Simulation summary

Calculations on tetragonal HfCrIr6 [No. 123] with MACE-MPA-0 (machine-learned potential) yield a cell volume V (8 atoms) of 118.5 Å³. With HSE06, we obtain for Sr2Mg3O5 [Immm] a cell volume V (20 atoms) of 257.4 Å³. With r2SCAN, we obtain for LaAu5Zn [I-4m2] a cell volume V (Z = 2) of 274.3 Å³. Calculations on cubic MnCo2In [No. 225] with r2SCAN yield a cell volume V (Z = 4) of 216.5 Å³. Calculations on tetragonal NbZr3O8 [No. 139] with PBE yield a cell volume V of 263.6 Å³ and a number of formula units Z of 2. Calculations on monoclinic ScIn3Al2N6 [No. 8] with PET-OMAD-S (machine-learned potential) yield a cell volume V (Z = 2) of 323.9 Å³. Calculations on tetragonal Y2PdN2 [No. 139] with PBEsol yield a cell volume V of 147.0 Å³, a number of atoms in the cell of 10 and a volume per atom of 14.70 Å³. Calculations on monoclinic Ni9Cu3Ge10Si2 [No. 6] with r2SCAN+rVV10 yield a cell volume V of 320.9 Å³, a number of atoms in the cell of 24 and a volume per atom of 13.37 Å³. Calculations on monoclinic Cs4BSe2I3 [No. 12] with r2SCAN yield a cell volume V of 1055 Å³, a number of formula units Z of 2 and a volume per atom of 52.74 Å³. Calculations on orthorhombic Ca2NdMg4Ge4 [No. 71] with PBEsol yield a cell volume V (22 atoms) of 481.8 Å³. With r2SCAN, we obtain for Gd16Bi15GaO48 [R3] a cell volume V (hexagonal axes, 240 atoms) of 3744 Å³ and a volume per atom of 15.60 Å³. Calculations on monoclinic Sr2NiSb2 [No. 12] with r2SCAN+rVV10 yield a cell volume V (20 atoms) of 575.6 Å³. With vdW-DF3-opt1, we obtain for cubic ordered SrTe0.25S0.75 [No. 221] a cell volume V of 233.5 Å³ and a number of atoms in the cell of 8. Calculations on CoPt3Ni2 [P4/mmm] with PBEsol yield a cell volume V (Z = 1) of 77.16 Å³. Calculations on trigonal Sc2S [No. 164] with r2SCAN yield a cell volume V (3 atoms) of 62.13 Å³. Calculations on monoclinic MgSc [No. 12] with MACE-MPA-0 (machine-learned potential) yield a cell volume V (Z = 4) of 190.1 Å³.